Calculated properties

Task: estimate the r²SCAN result for CaC2As2 (space group Pm).
Answer: cell volume V (60 atoms) 1051 Å³

Q: What does r²SCAN give for HfTi2GeN (space group Cmcm)?
A: The cell volume V is 286.2 Å³ and the number of formula units Z is 4.

Q: What does MACE-MPA-0 (machine-learned potential) give for SrAsNO2 (space group P4/mmm)?
A: The cell volume V (5 atoms) is 59.50 Å³.

Task: estimate the r2SCAN+rVV10 result for ZrPd2Zn (space group P6_3/mmc).
Answer: cell volume V 134.0 Å³ and number of atoms in the cell 8

Q: What does PBEsol give for W2Ru2CuNi3 (space group Fmmm)?
A: The cell volume V is 400.7 Å³ and the number of formula units Z is 4.

Q: What does TM give for Pt2Fe7 (space group P-31m) (remark: doubtful: the cells may be in different spin or electronic states, so their differences needn't come from the stated change)?
A: The cell volume V (9 atoms) is 113.8 Å³.

Q: What does PBE+D3(BJ) give for WSTe (space group P-6m2)?
A: The cell volume V is 122.6 Å³ and the number of formula units Z is 2.

Q: What does SCAN give for Pb2Sn4SSe5 (space group Cm)?
A: The cell volume V is 672.5 Å³ and the number of formula units Z is 2.

Q: What does r²SCAN give for Ag2Cu3Al8 (space group Cmmm)?
A: The cell volume V is 418.3 Å³ and the number of formula units Z is 2.

Q: What does r²SCAN give for Cu2MgO4 (space group Pca21)?
A: The cell volume V is 280.6 Å³ and the number of atoms in the cell is 28.

Task: estimate the MACE-MPA-0 (machine-learned potential) result for In4AlP2As3 (space group R3m).
Answer: cell volume V (hexagonal axes) 811.1 Å³ and number of formula units Z 3

Q: What does r2SCAN+rVV10 give for Cr4SeS3 (space group I4/mmm)?
A: The cell volume V is 265.4 Å³ and the number of formula units Z is 2.

Q: What does SevenNet-0 (machine-learned potential) give for CaMnIrP2 (space group I-4m2)?
A: The cell volume V is 153.9 Å³ and the number of formula units Z is 2.

Q: What does r²SCAN give for CrFeRh2 (space group I-4m2)?
A: The cell volume V is 107.8 Å³, the number of atoms in the cell is 8 and the volume per atom is 13.47 Å³.

Q: What does PET-OMat-S (machine-learned potential) give for PdCo2Ni (space group P4/mmm)?
A: The cell volume V is 48.40 Å³ and the number of formula units Z is 1.

Q: What does PBEsol give for CoCuAl2 (space group Pmc2_1)?
A: The cell volume V (8 atoms) is 98.61 Å³ and the volume per atom is 12.33 Å³.